Computed values

* La8PdAu2 (C2/m): DFT (r2SCAN) Fermi-level density of states 0.85 per eV per atom
* Sc5Si2Te (I4/mcm): DFT (r2SCAN) Fermi-level density of states 0.74 per eV per atom
* ScAu5 (C2/m): DFT (r2SCAN) Fermi-level density of states 0.38 per eV per atom
* NbRhAs2 (Pnma): DFT (r2SCAN) Fermi-level density of states 0.43 per eV per atom
* Sr2Pd2Ga3 (C2/m): DFT (r2SCAN) Fermi-level density of states 0.39 per eV per atom
* MgRh2Al3 (Cmcm): DFT (r2SCAN) Fermi-level density of states 0.28 per eV per atom
* Ta3NbGa2C2 (P3m1): DFT (r2SCAN) Fermi-level density of states 0.38 per eV per atom
* Ag5TeSe4 (P-1): DFT (r2SCAN) Fermi-level density of states 0.12 per eV per atom
* Ca2Ga3Al2 (C2/m): DFT (r2SCAN) Fermi-level density of states 0.28 per eV per atom
* Ti2AuZn3 (Fmmm): DFT (r2SCAN) Fermi-level density of states 0.44 per eV per atom
* ScCo2Ge4 (Pnma): DFT (r2SCAN) Fermi-level density of states 0.27 per eV per atom
* Y2Ag3AuAl4 (P-4m2): DFT (r2SCAN) Fermi-level density of states 0.46 per eV per atom
* V4GaSnN2 (P-6m2): DFT (r2SCAN) Fermi-level density of states 0.51 per eV per atom
* Ta11W (Cmmm): DFT (r2SCAN) Fermi-level density of states 1.15 per eV per atom
* Hf2Co2Ir (P4/mbm): DFT (r2SCAN) Fermi-level density of states 0.73 per eV per atom
* Y2CuSn (P21/m): DFT (r2SCAN) Fermi-level density of states 0.45 per eV per atom